Calculated properties

orthorhombic BaRbPO4 (No. 62)
functional: r²SCAN
rms displacement of P along the a axis at 298 K: 0.085 Å
square root of the b-axis mean-square displacement of P at 298 K: 0.081 Å
298 K rms displacement ⟨u_c²⟩^(1/2) of phosphorus atoms: 0.081 Å
rms displacement of O along the a axis at 298 K: 0.113 Å
square root of the b-axis mean-square displacement of O at 298 K: 0.114 Å
298 K rms displacement ⟨u_c²⟩^(1/2) of oxygen atoms: 0.108 Å

monoclinic HfInSr2O6 (No. 14)
functional: r²SCAN
rms displacement of Hf along the a axis at 298 K: 0.070 Å
square root of the b-axis mean-square displacement of Hf at 298 K: 0.068 Å
298 K rms displacement ⟨u_c²⟩^(1/2) of hafnium atoms: 0.069 Å
rms displacement of O along the a axis at 298 K: 0.098 Å
square root of the b-axis mean-square displacement of O at 298 K: 0.103 Å
298 K rms displacement ⟨u_c²⟩^(1/2) of oxygen atoms: 0.101 Å

rhombohedral MoVCr2O6 (No. 146)
functional: r2SCAN+U
298 K rms displacement ⟨u_c²⟩^(1/2) of oxygen atoms: 0.070 Å
O RMS displacement ⊥ c at 298 K: 0.066 Å

monoclinic Mg2Si5N8 (No. 9)
functional: r²SCAN
rms displacement of N along the a axis at 298 K: 0.068 Å
square root of the b-axis mean-square displacement of N at 298 K: 0.066 Å
298 K rms displacement ⟨u_c²⟩^(1/2) of nitrogen atoms: 0.065 Å

C8H8Br2 (P21/c)
functional: r2SCAN+rVV10
rms displacement of Br along the a axis at 298 K: 0.182 Å
square root of the b-axis mean-square displacement of Br at 298 K: 0.181 Å
298 K rms displacement ⟨u_c²⟩^(1/2) of bromine atoms: 0.182 Å

K2Sm2IrO7 (R-3c)
functional: r²SCAN
298 K rms displacement ⟨u_c²⟩^(1/2) of oxygen atoms: 0.091 Å
O RMS displacement ⊥ c at 298 K: 0.101 Å

Na2ReO3 (P63/mcm)
functional: r²SCAN
298 K rms displacement ⟨u_c²⟩^(1/2) of sodium atoms: 0.106 Å
Na RMS displacement ⊥ c at 298 K: 0.110 Å
298 K rms displacement ⟨u_c²⟩^(1/2) of rhenium atoms: 0.069 Å
Re RMS displacement ⊥ c at 298 K: 0.074 Å
298 K rms displacement ⟨u_c²⟩^(1/2) of oxygen atoms: 0.104 Å
O RMS displacement ⊥ c at 298 K: 0.095 Å

monoclinic VMn2S6 (No. 12)
functional: r2SCAN+rVV10
rms displacement of S along the a axis at 298 K: 0.099 Å
square root of the b-axis mean-square displacement of S at 298 K: 0.083 Å
298 K rms displacement ⟨u_c²⟩^(1/2) of sulfur atoms: 0.095 Å

triclinic ZnKB3O6 (No. 2)
functional: r²SCAN
rms displacement of B along the a axis at 298 K: 0.097 Å
square root of the b-axis mean-square displacement of B at 298 K: 0.089 Å
298 K rms displacement ⟨u_c²⟩^(1/2) of boron atoms: 0.088 Å
rms displacement of O along the a axis at 298 K: 0.119 Å
square root of the b-axis mean-square displacement of O at 298 K: 0.099 Å
298 K rms displacement ⟨u_c²⟩^(1/2) of oxygen atoms: 0.100 Å

orthorhombic Ag2GeTe3 (No. 36)
functional: r2SCAN+rVV10
rms displacement of Te along the a axis at 298 K: 0.150 Å
square root of the b-axis mean-square displacement of Te at 298 K: 0.151 Å
298 K rms displacement ⟨u_c²⟩^(1/2) of tellurium atoms: 0.152 Å

monoclinic Mn3AgO8 (No. 12)
functional: r2SCAN+U
rms displacement of O along the a axis at 298 K: 0.102 Å
square root of the b-axis mean-square displacement of O at 298 K: 0.113 Å
298 K rms displacement ⟨u_c²⟩^(1/2) of oxygen atoms: 0.100 Å

NpI3 (Cmcm)
functional: r2SCAN+rVV10
rms displacement of Np along the a axis at 298 K: 0.098 Å
square root of the b-axis mean-square displacement of Np at 298 K: 0.131 Å
298 K rms displacement ⟨u_c²⟩^(1/2) of neptunium atoms: 0.116 Å
rms displacement of I along the a axis at 298 K: 0.119 Å
square root of the b-axis mean-square displacement of I at 298 K: 0.129 Å
298 K rms displacement ⟨u_c²⟩^(1/2) of iodine atoms: 0.124 Å

monoclinic Al3MgLiH12 (No. 14)
functional: r²SCAN
rms displacement of Li along the a axis at 298 K: 0.182 Å
square root of the b-axis mean-square displacement of Li at 298 K: 0.173 Å
298 K rms displacement ⟨u_c²⟩^(1/2) of lithium atoms: 0.175 Å
rms displacement of Mg along the a axis at 298 K: 0.140 Å
square root of the b-axis mean-square displacement of Mg at 298 K: 0.136 Å
298 K rms displacement ⟨u_c²⟩^(1/2) of magnesium atoms: 0.151 Å

CsH2PO4 (P21)
functional: r²SCAN
rms displacement of Cs along the a axis at 298 K: 0.159 Å
square root of the b-axis mean-square displacement of Cs at 298 K: 0.158 Å
298 K rms displacement ⟨u_c²⟩^(1/2) of cesium atoms: 0.186 Å
rms displacement of H along the a axis at 298 K: 0.172 Å
square root of the b-axis mean-square displacement of H at 298 K: 0.191 Å
298 K rms displacement ⟨u_c²⟩^(1/2) of hydrogen atoms: 0.198 Å

X2-Sc2SiO5
functional: r²SCAN
rms displacement of Sc along the a axis at 298 K: 0.066 Å
square root of the b-axis mean-square displacement of Sc at 298 K: 0.073 Å
298 K rms displacement ⟨u_c²⟩^(1/2) of scandium atoms: 0.068 Å
rms displacement of Si along the a axis at 298 K: 0.061 Å
square root of the b-axis mean-square displacement of Si at 298 K: 0.059 Å
298 K rms displacement ⟨u_c²⟩^(1/2) of silicon atoms: 0.065 Å

rhombohedral Zn4KSb3O12 (No. 146)
functional: r²SCAN
298 K rms displacement ⟨u_c²⟩^(1/2) of oxygen atoms: 0.081 Å
O RMS displacement ⊥ c at 298 K: 0.083 Å